Simulation summary

lanthanum sesquiselenide (La2Se3) (space group #11); HLE17; median ħω of optical transitions 4.203 eV
Cs6OSe2 (space group #164), under 0.5 GPa; mTASK; median ħω of optical transitions 9.130 eV
Ag3TeS3F (space group R3m); TASK; median ħω of optical transitions 5.837 eV
NiKO6I (space group #149); PBEsol (remark: doubtful: two programs disagree under PBEsol); median ħω of optical transitions 3.409 eV
HSbS2 (space group C2/m); SCAN; median ħω of optical transitions 4.261 eV
NaLiRaSnSe4 (space group I-4), -2.4% biaxial strain in the (001) plane, other dimensions held; r²SCAN; median ħω of optical transitions 5.858 eV; strain energy 9.797 meV atom⁻¹; average in-plane stress (tensile positive) -2.355 GPa
KCsGe2As2 (space group #156); r²SCAN; median ħω of optical transitions 3.549 eV
silver orthoarsenate (Ag3AsO4) (space group #161); HSE06 (remark: doubtful); median ħω of optical transitions 9.150 eV
Ba5Sb2OSe (space group #123); LDA; median ħω of optical transitions 3.088 eV; hole conductivity effective mass (directional harmonic mean) 0.211 m_0
PdSiSe3 (space group C2/m); rev-vdW-DF2; median ħω of optical transitions 3.269 eV; hole conductivity effective mass (directional harmonic mean) 1.359 m_0
Bi2SrBaO6 (space group #8); MS1; median ħω of optical transitions 1.585 eV
Bi2OS2 (space group #129); HSE06+D3(BJ); median ħω of optical transitions 3.736 eV
K6OSe2 (space group #164); mBJ; median ħω of optical transitions 7.466 eV
AlGa4CuTe8 (space group #111), uniaxial strain ε = +3% along [001]; r²SCAN; median ħω of optical transitions 3.874 eV; strain energy 3.358 meV atom⁻¹; uniaxial stress σ (positive in tension) 1.197 GPa
argyrodite Li6PO5Cl; HSE06+BSE; median ħω of optical transitions 10.23 eV
Pb2Zn2SeTe3 (space group P-4m2), on the lattice of Cd2Zn2SeTe3; AK13; median ħω of optical transitions 4.494 eV
kesterite Cu2ZnGeS4 (space group I-4), -3% uniaxial strain along [110]; r²SCAN; median ħω of optical transitions 5.112 eV; strain energy 5.726 meV atom⁻¹; uniaxial stress σ (positive in tension) -3.208 GPa
PbSrK2Si2O7 (space group #143), keeping the K2SrPbGe2O7 lattice; r²SCAN; median ħω of optical transitions 9.408 eV
Hg3Cd5S8 (space group #156), P3m1-type order, 38% pairs of dissimilar atoms; PBEsol; median ħω of optical transitions 4.240 eV; relative energy taking the P3m1 atomic ordering with 25% unlike-species pairs as zero 0.322 meV atom⁻¹
MgCu2F8 (space group I422); AK13; median ħω of optical transitions 4.180 eV
SnGaF5 (space group C2/c); HSE06+BSE; median ħω of optical transitions 6.663 eV